Calculated properties

NaPS3 (P21), wavelength: 1550 by crystal optics for second-harmonic generation (r2SCAN's bands, shifted to HSE06's gap) → walk-off angle ρ for the best phase-matched direction at 1550 nm 4.7 deg, refractive-index anisotropy at 1550 nm 0.164, shortest phase-matched second-harmonic wavelength 360 nm